First-principles data

Sr2MgZnBi4 in I-4m2 by SevenNet-0 (machine-learned potential) -> unit cell volume 506.6 Å³, number of formula units Z 2
VBGe2 in P3m1 by LDA -> unit cell volume (4 atoms) 57.31 Å³, volume per atom 14.33 Å³
Hf₄GeSe₅ in #12 by r2SCAN -> unit cell volume 464.4 Å³, number of atoms in the cell 20, volume per atom 23.22 Å³
VWRe2B4 in Pmm2 by r2SCAN -> unit cell volume 78.40 Å³, number of atoms in the cell 8